{"formula": "diindium pentatelluride (In2Te5)", "sg": "#87", "case": "-4.5% equibiaxial strain in (001)", "xc": "PET-OMAD-S (machine-learned potential)", "energy relative to the unstrained cell [meV/atom]": 26.76, "mean in-plane stress, positive in tension [GPa]": -3.337}
{"formula": "HfSi2/Si(001) interface, with S segregated at the interface", "xc": "r²SCAN with HSE06 band edges", "remark": "this method failed its lab check", "electron barrier [eV]": 0.36, "hole barrier [eV]": 0.76}
{"formula": "BaAgInP2", "sg": "#12", "xc": "r²SCAN+rVV10", "electrons per atom (filled shells, Ba 5p)": 6.0, "band centre from the valence band top (filled shells, Ba 5p) [eV]": -13.91, "electrons per atom (filled shells, Ag 4d)": 9.8, "band centre from the valence band top (filled shells, Ag 4d) [eV]": -4.95, "electrons per atom (filled shells, In 5s)": 1.1, "band centre from the valence band top (filled shells, In 5s) [eV]": -6.80}
{"formula": "ScH3", "sg": "Fm-3m", "xc": "HSE06", "theoretical band gap [eV]": 0.0}
{"formula": "Zr6Cu16Al7", "sg": "#225", "xc": "r2SCAN", "bulk modulus [GPa]": 143}
{"formula": "Sr2AgCuO4", "sg": "#123", "case": "evaluated at temperature T = 300 K", "xc": "r2SCAN", "median free path (heat carriers) [nm]": 10, "median speed (heat carriers) [km/s]": 2.8, "median lifetime (heat carriers) [ps]": 4.2}
{"formula": "Mg2Te2O7", "sg": "#8", "xc": "r2SCAN", "electronic permittivity": 3.50, "ionic permittivity": 7.29, "refractive index": 1.87, "birefringence": 0.220, "reflectance below the gap": 0.092, "electronic polarisability [Å³ per formula unit]": 15.7}
{"formula": "WNi5Cu2", "sg": "I4/mmm", "xc": "r2SCAN", "permittivity at 633 nm (ε1)": -9.6, "permittivity at 633 nm (ε2)": 39}
{"formula": "RbK4CuO2Te", "sg": "#123", "case": "using the RbK4CuO2Se cell parameters", "xc": "PBEsol", "lowest optical phonon at the zone centre (negative if imaginary) [cm⁻¹]": 66.02}
{"formula": "RbAg3Br4", "sg": "I-42m", "xc": "r²SCAN+rVV10", "field gradient Vzz (Rb) [×10²¹ V/m²]": 0.09, "field gradient's asymmetry (Rb)": 0.00, "quadrupole coupling size (Rb) [MHz]": 0.292, "highest NQR line (Rb) [MHz]": 0.146, "field gradient Vzz (Br) [×10²¹ V/m²]": -17.1, "field gradient's asymmetry (Br)": 0.86}
{"formula": "Tl(0001) on Li2CO3(001) (zabuyelite structure)", "xc": "r²SCAN+rVV10", "remark": "this method failed a lab check: a work of adhesion's change between two substrates", "work of separation [J/m²]": 0.30, "work of adhesion (at most twice the metal's surface energy) [J/m²]": 0.30, "contact angle [degrees]": 111}
{"formula": "Y6Zn23C", "sg": "#225", "xc": "r2SCAN", "reflectance (450 nm) [%]": 61, "reflectance (550 nm) [%]": 55, "reflectance (633 nm) [%]": 58, "reflectance (650 nm) [%]": 58}
{"formula": "C15 NbCo2", "sg": "#227", "case": "evaluated at temperature T = 300 K", "xc": "r2SCAN", "cubic forces at classical thermal displacements percent of harmonic": 11, "four phonon percent of heat carrying phonons scattering": 5, "tunnelling percent of conductivity": 1}
{"formula": "Sc5SbTe4", "sg": "#166", "xc": "r2SCAN", "width of the hyperbolic range of photon energy [eV]": 0.00, "chroma C*": 10, "lightness L*": 59, "redness a*": 9, "yellowness b*": -3, "least plasma energy over polarisations [eV]": 2.80}
{"formula": "ZnCoF4", "sg": "#15", "xc": "r²SCAN+U", "bulk modulus [GPa]": 56}
{"formula": "FrPa2F11", "sg": "#72", "xc": "r2SCAN", "theoretical least direct gap [eV]": 4.70, "theoretical band gap with spin-orbit coupling [eV]": 4.03, "theoretical least direct gap with spin-orbit coupling [eV]": 4.03}
{"formula": "Nb2Mo4Si5", "sg": "#72", "xc": "r2SCAN", "absorption of a small sphere in water (400 to 700 nm) [μm²/μm³]": 12, "absorption of a small sphere in water (700 to 1350 nm) [μm²/μm³]": 5.3}
{"formula": "La8Mg2P3S6", "sg": "#166", "xc": "PBEsol", "formation energy [eV/atom]": -1.9}
{"formula": "C8H12N2O3", "sg": "#2", "xc": "r²SCAN+rVV10", "elastic constant (C24) [GPa]": 1.4, "elastic constant (C25) [GPa]": -3.6, "elastic constant (C26) [GPa]": 0.8, "elastic constant (C34) [GPa]": 5.0, "elastic constant (C35) [GPa]": -6.3, "elastic constant (C36) [GPa]": -3.4}
{"formula": "ordered Na0.5Li0.5HgCl3", "sg": "#148", "xc": "r²SCAN+rVV10", "energy above hull [meV/atom]": 30, "cohesive energy [eV/atom]": 2.54, "density [g/cm³]": 4.58, "formation energy with spin-orbit coupling [eV/atom]": -1.329}
{"formula": "Sc3ZrBi2", "sg": "#115", "xc": "r2SCAN", "volume [Å³/atom]": 24}
{"formula": "Zr8C3N4", "sg": "#166", "xc": "r2SCAN", "volume [Å³/atom]": 13}
{"formula": "Ag2GeTe3", "sg": "#44", "xc": "r²SCAN+rVV10", "bulk modulus [GPa]": 47}
{"formula": "glassy 73SnO2-5.8In2O3-11.6ZnO-9.5SiO2 (mol%)", "xc": "r²SCAN+rVV10", "remark": "a learned potential made the glass", "density [g/cm³]": 6.190, "Young's modulus [GPa]": 112, "mean coordination of the cations": 5.53, "mean bond length [Å]": 2.041, "formation energy [eV/atom]": -1.85}